{"compound": "Ca3Al2Te6", "space_group": "R3", "system": "-3% biaxial strain in the (0001) plane, other dimensions held", "method": "GGA-PBEsol", "theoretical E_gap [eV]": 1.2}
{"compound": "amorphous HfSiO4", "system": "interstitial O, mean over sites, Fermi level at the valence band's top, against O2 molecules", "method": "r2SCAN meta-GGA", "remark": "the same calculation in HSE06 failed its lab check; a learned potential made the glass", "defect formation enthalpy in charge state +1 [eV]": 0.44, "defect formation enthalpy in charge state 0 [eV]": 0.70, "defect formation enthalpy in charge state -1 [eV]": 1.98, "defect formation enthalpy in charge state -2 [eV]": 3.26}
{"compound": "Ca15Cu16CrO32", "space_group": "C2/m", "method": "r2SCAN+U", "remark": "the magnetic order is undecided", "net magnetization [μ_B/atom]": 0.0}
{"compound": "V2GaC", "space_group": "P63/mmc", "method": "r2SCAN meta-GGA", "unscreened plasma energy of the conduction electrons [eV]": 3.98, "unscreened plasma energy (minimum over polarisation directions) [eV]": 2.77, "lowest plasmon energy [eV]": 14.52, "αs (opaque sample) [%]": 48, "luminous transmittance of a 10 nm thick film [%]": 20, "hyperbolic window width [eV]": 0.00}
{"compound": "Cd2RbCsSb2", "space_group": "P-3m1", "method": "r2SCAN+rVV10", "Cs 5p electron count per atom (filled states)": 6.0, "occupied Cs 5p band center relative to the valence band maximum [eV]": -9.34, "Rb 4p electron count per atom (filled states)": 6.0, "occupied Rb 4p band center relative to the valence band maximum [eV]": -11.75, "Cd 4d electron count per atom (filled states)": 10, "occupied Cd 4d band center relative to the valence band maximum [eV]": -8.93}
{"compound": "Ca2SnS4", "space_group": "Cmmm", "method": "r2SCAN meta-GGA", "bulk modulus [GPa]": 46}
{"compound": "TiMnSm2O6", "space_group": "P2_1/c", "method": "r2SCAN+U", "upper limit of the phonon spectrum [1/cm]": 675, "first moment of the normalized phonon density of states [1/cm]": 320, "Debye temperature from the first moment of the phonon density of states [K]": 614, "width of the largest phonon bandgap [1/cm]": 17, "zero-point energy [meV per atom]": 59.5, "cv at 298 K [kJ/(kg K)]": 0.400}
{"compound": "Ir2MgSi", "space_group": "Fm-3m", "method": "r2SCAN meta-GGA", "enthalpy of formation [eV atom⁻¹]": -0.6}
{"compound": "sodalite-type AlPO4", "space_group": "P-43n", "method": "HSE06 hybrid DFT", "theoretical E_gap [eV]": 7.5, "observed": "AlPO4 (phase not stated): optical gap 8.1 eV"}
{"compound": "NiTa2Ge", "space_group": "P-1", "method": "r2SCAN meta-GGA", "bulk modulus [GPa]": 215}
{"compound": "Y2HfO5", "space_group": "Cmcm", "method": "DD-r2SCANH with spin-orbit coupling", "smallest vertical gap relative to the band gap Eg, both from DD-r2SCANH [eV]": 0.12}
{"compound": "CrIn2TeO8", "space_group": "Cmmm", "method": "r2SCAN meta-GGA", "phonon contribution to the Helmholtz free energy (T = 50 K) [meV per atom]": 71, "phonon contribution to the Helmholtz free energy (T = 100 K) [meV per atom]": 70, "phonon contribution to the Helmholtz free energy (T = 200 K) [meV per atom]": 62, "phonon contribution to the Helmholtz free energy (T = 298 K) [meV per atom]": 47, "phonon contribution to the Helmholtz free energy (T = 600 K) [meV per atom]": -34, "phonon contribution to the Helmholtz free energy (T = 1000 K) [meV per atom]": -196}
{"compound": "CaAuCuSi2", "space_group": "I-4m2", "system": "on the lattice of CaNiCuSi2", "method": "r2SCAN meta-GGA", "N(E) within ~0.2 eV of EF [states/eV per atom]": 0.248, "intraband plasma frequency ωp (isotropic average) [eV]": 5.893, "free-carrier plasma energy in the ab plane [eV]": 5.668, "bare c-axis plasma frequency ωp,c [eV]": 6.319, "orientation-averaged ρλ product [10⁻¹⁶ Ω m²]": 13.44, "ρλ figure of merit for basal-plane transport [10⁻¹⁶ Ω m²]": 14.66}
{"compound": "CsC2O2", "space_group": "C2/m", "system": "+1.2% uniaxial strain along [010]", "method": "GGA-PBEsol", "theoretical lowest direct band-gap energy E_dir [eV]": 2.759}
{"compound": "I-43d Y2C3(110) on P63/mmc Cr2AlC(10-10)", "method": "r2SCAN+rVV10", "work of separation per unit area [J m-2]": 2.26, "d_min (film–substrate) [Å]": 1.86, "contact potential difference Φ(Y2C3) − Φ(Cr2AlC) [eV]": -1.78}
{"compound": "VCr2B4", "space_group": "Immm", "system": "(110) surface", "method": "r2SCAN meta-GGA", "surface energy σ [J m-2]": 2.8}